[HSEsol] Si₂Ge₃C (Imm2, #44): unit cell volume = 209.8 Å³, number of formula units Z = 2
[HISS] Al7P2As3Sb2 (R3m): unit cell volume (hexagonal axes) = 993.5 Å³, number of formula units Z = 3
[rev-vdW-DF2] HgGaBr (P3m1): unit cell volume (3 atoms) = 90.19 Å³
[r²SCAN] PaPdGa₅ (P4/mmm, #123): unit cell volume (7 atoms) = 129.2 Å³